Simulation summary

InScN<sub>2</sub> in P4/mmm was studied in LAK, where its unit cell volume equals 49.47 Å³, its number of formula units Z equals 1 and its volume per atom equals 12.37 Å³.

Within r²SCAN+rVV10, Hg<sub>2</sub>PbS<sub>2</sub>Se in C2 is found to have a unit cell volume of 312.2 Å³ and a number of formula units Z of 2.

AlW<sub>2</sub>Ta<sub>2</sub> in I4/mmm was studied in r²SCAN, where its conventional cell volume equals 166.0 Å³ and its number of atoms in the cell equals 10.

Al<sub>3</sub>CuNiRh in P4mm was studied in GGA-PBEsol, where its unit cell volume equals 75.55 Å³ and its number of formula units Z equals 1.

TiSiC<sub>2</sub> in P6<sub>3</sub>mc was studied in GGA-PBE, where its unit cell volume (8 atoms) equals 94.58 Å³.

Within GGA-PBEsol, Ge<sub>9</sub>Si in R3m is found to have a conventional cell volume (hexagonal axes) of 675.2 Å³ and a number of atoms in the cell of 30.

CoNi4Cu3 in Cmmm was studied in GGA-PBEsol, where its volume of the unit cell equals 171.7 Å³ and its number of atoms in the cell equals 16.

In<sub>2</sub>CuNi<sub>2</sub> in P-3m1 was studied in PET-OMat-S (machine-learned potential), where its unit-cell volume (5 atoms) equals 81.15 Å³ and its volume per atom equals 16.23 Å³.

Sn<sub>5</sub>InNi<sub>2</sub>Sr<sub>2</sub> in Amm2 was studied in HSEsol, where its volume of the conventional unit cell equals 471.4 Å³, its number of atoms in the cell equals 20 and its volume per atom equals 23.57 Å³.

Within PET-OMat-S+D3(BJ) (machine-learned potential), CdHgTe<sub>2</sub> in R3m is found to have a volume of the unit cell (hexagonal axes, 12 atoms) of 419.6 Å³ and a volume per atom of 34.97 Å³.

Within LDA, scheelite-type TcAgO<sub>4</sub> is found to have a cell volume (Z = 4) of 292.2 Å³.

NaTiCO<sub>7</sub>P in P2<sub>1</sub> was studied in r²SCAN+rVV10, where its volume of the conventional unit cell (22 atoms) equals 287.5 Å³.

Within GGA-PBEsol, Zn<sub>2</sub>GdSiGe in P4/nmm is found to have a unit cell volume (10 atoms) of 176.8 Å³.

CaGaO<sub>4</sub>B in Ccc2 was studied in r²SCAN, where its cell volume (56 atoms) equals 751.5 Å³.

GaZn<sub>2</sub>CuSr in Imm2 was studied in LDA, where its unit cell volume equals 180.5 Å³ and its number of atoms in the cell equals 10.

Within GGA-PBEsol, VTaP<sub>2</sub> in Imm2 is found to have a unit cell volume of 114.4 Å³, a number of atoms in the cell of 8 and a volume per atom of 14.30 Å³.

Al<sub>8</sub>AgCuIr<sub>2</sub>Sc<sub>4</sub> in Cm was studied in r²SCAN, where its unit cell volume equals 547.5 Å³, its number of formula units Z equals 2 and its volume per atom equals 17.11 Å³.

WNb in P4/mmm was studied in GGA-PBE, where its unit-cell volume equals 34.77 Å³ and its number of formula units Z equals 1.

Within r²SCAN, LaPdTl in P-62m is found to have a unit cell volume of 221.4 Å³ and a number of formula units Z of 3.

Within PET-MAD-S 1.6 (machine-learned potential), AuGa2 in Fm-3m is found to have a cell volume V (12 atoms) of 226.1 Å³ and a volume per atom of 18.84 Å³.

Co2ZnGe2 in P-3m1 was studied in vdW-DF-C09, where its conventional cell volume equals 66.96 Å³ and its number of formula units Z equals 1.

Within MACE-MPA-0+D3(BJ) (machine-learned potential), ZrKRbCl<sub>6</sub> in I-4 is found to have a cell volume V of 525.2 Å³ and a number of formula units Z of 2.

CdHf in P4/nmm was studied in r²SCAN+rVV10, where its volume of the unit cell (Z = 2) equals 83.68 Å³ and its volume per atom equals 20.92 Å³.

Er2FeGe4 in Amm2 was studied in r²SCAN+rVV10, where its unit cell volume equals 263.9 Å³ and its number of formula units Z equals 2.

Within GGA-PBEsol, RhScBaO<sub>6</sub> in P-31c is found to have a volume of the unit cell (Z = 2) of 275.5 Å³ and a volume per atom of 15.31 Å³.

Within SevenNet-l3i5 (machine-learned potential), Ag<sub>3</sub>ScMg<sub>4</sub> in Im-3m is found to have a volume of the unit cell of 308.8 Å³ and a number of formula units Z of 2.

Within GGA-PBE, ScNbGa2 in P4/mmm is found to have a cell volume V (4 atoms) of 70.41 Å³.

Zn<sub>3</sub>Cd<sub>2</sub>O<sub>5</sub> in R3m was studied in HSEsol, where its unit-cell volume (hexagonal axes) equals 393.7 Å³, its number of atoms in the cell equals 30 and its volume per atom equals 13.12 Å³.

Ra2Ag2Pb in Immm was studied in r²SCAN+rVV10, where its conventional cell volume (Z = 2) equals 331.7 Å³.

U<sub>3</sub>CS<sub>2</sub> in P-3m1 was studied in r²SCAN, where its unit-cell volume equals 117.7 Å³, its number of atoms in the cell equals 6 and its volume per atom equals 19.62 Å³.

Ni<sub>15</sub>HfHo<sub>2</sub>Tm<sub>2</sub> in P4/mmm was studied in GGA-PBE, where its volume of the conventional unit cell equals 273.0 Å³ and its number of formula units Z equals 1.

In<sub>4</sub>BNP<sub>4</sub> in R3m was studied in r²SCAN, where its unit-cell volume (hexagonal axes, Z = 3) equals 622.8 Å³.